Calculated properties

1. Mg₄ScRh₅ in P4/mmm, No. 123, (110) surface, slab thickness = 6.6 Å: SevenNet-0 (machine-learned potential) surface energy 1.61 J/m2
2. magnesium polonide in P6₃mc, No. 186: DFT (r2SCAN) formation energy -0.78 eV/atom
3. R3m NiS (11-20) on a Pm-3n Nb₃Sn (100) substrate: r2SCAN+rVV10 work of separation 3.79 J/m², shortest distance across 2.41 Å, contact potential 2.04 eV
4. Ti₆HfNb₂In₃ in Cmmm, No. 65, biaxially strained by -2.4% in the (001) plane: PET-OMat-S (machine-learned potential) volume 18.6 Å³/atom
5. yttrium aluminum garnet (YAG), Ru_Y, at the chemical potential limit most favorable to the defect: r2SCAN with HSE06 band edges formation energy with Fermi level at valence band top (charge -3) 17.58 eV
6. CaBiS₂Br in C2/m, No. 12, biaxially strained by +1% in the (010) plane: DFT-PBEsol lowest optical phonon at the zone centre (negative if imaginary) 32.18 cm⁻¹, mean electronic relative permittivity 6.391, long-wavelength refractive index (mean over directions) 2.528
7. Rb2NaAsO4 in P21/m: DFT (r2SCAN) hole mass (along b) 2.1 m_e, hole mass (at 4° from [101]) 10 m_e
8. Pd2As in Cmc21: HSE06+SOC undoped Seebeck coefficient (a, 300 K) -7 μV/K, undoped Seebeck coefficient (a, 600 K) -6 μV/K, undoped Seebeck coefficient (a, 900 K) -2 μV/K, undoped Seebeck coefficient (b, 300 K) -2 μV/K, undoped Seebeck coefficient (b, 600 K) 1 μV/K, undoped Seebeck coefficient (b, 900 K) 6 μV/K